| Compound | Space group | Case | Functional | Energy of cleavage [J/m^2] |
|---|---|---|---|---|
| RuI3 | R-3 | sheet, 1 layer | rVV10 | 0.4 |
| ordered Zr0.75Ti0.25Se2 | R-3m, #166 | two-dimensional (2D) nanosheet, N = 2 layers | rVV10 | 0.4 |
| ordered MoS1.5Se0.5 | Pmc21, #26 | two-dimensional (2D) nanosheet, N = 4 layers | rVV10 | 0.5 |
| ThNI | P4/nmm | sheet, 3 layers | rVV10 | 0.4 |
| ordered WSe0.5Te1.5 | P2/m, #10 | two-dimensional (2D) nanosheet, 1 ML | r2SCAN+rVV10 | 0.4 |
| Zr2TiTe6 | C2/m | sheet, 1 layer | r2SCAN+rVV10 | 0.3 |
| ScSCl | Pmmn, #59 | two-dimensional (2D) nanosheet, N = 2 layers | SevenNet-0+D3(BJ) (machine-learned potential) | 0.2 |
| epsilon-InSe | - | two-dimensional (2D) nanosheet, 1 ML | r2SCAN+D3(BJ) | 0.3 |